{"formula": "AlGa2In2Sb5", "sg": "Imm2", "xc": "DFT-HSE06", "volume of the unit cell [Å³]": 626.7, "number of formula units Z": 2, "volume per atom [Å³]": 31.34}
{"formula": "Al3Ag2", "sg": "P-3m1", "xc": "PET-OMat-S (machine-learned potential)", "unit cell volume [Å³]": 91.41, "number of atoms in the cell": 5}
{"formula": "ordered Ta0.5Nb0.5Sb", "sg": "Imm2", "xc": "DFT-PBE", "cell volume [Å³]": 173.8, "number of atoms in the cell": 8}
{"formula": "MgHf4InC2", "sg": "P-6m2", "xc": "SevenNet-0 (machine-learned potential)", "unit cell volume [Å³]": 146.2, "number of atoms in the cell": 8}
{"formula": "In3AlO6", "sg": "Cm", "xc": "SevenNet-0 (machine-learned potential)", "conventional cell volume [Å³]": 258.5, "number of atoms in the cell": 20}
{"formula": "TaTiMo10", "sg": "P-1", "xc": "r2SCAN+SOC", "volume of the unit cell [Å³]": 189.5, "number of formula units Z": 1, "volume per atom [Å³]": 15.79}
{"formula": "NiSc2As", "sg": "Amm2", "xc": "r2SCAN+rVV10", "unit cell volume [Å³]": 139.9, "number of formula units Z": 2, "volume per atom [Å³]": 17.49}
{"formula": "BN", "sg": "Immm", "xc": "r2SCAN+D4", "unit cell volume (24 atoms) [Å³]": 166.1}